ZrNiAl intermetallic (space group No. 189) / r2SCAN / magnitude of C<sub>Q</sub>(Al): 2.79 MHz / highest nuclear quadrupole resonance frequency of aluminum: 0.817 MHz
HfIrSn intermetallic (space group No. 62) / HSE06 / computed E<sub>gap</sub>: 0.00 eV
Ni<sub>2</sub>RhCu<sub>2</sub> intermetallic (space group No. 12) / r2SCAN / μ_0M_s: 0.40 T / spin polarization at E<sub>F</sub>: -67 %
Ge<sub>4</sub>Mn<sub>2</sub>SeTe<sub>5</sub> (space group No. 12) / PBEsol (remark: not the ground state) / net spin moment: 0.81 μ_B/atom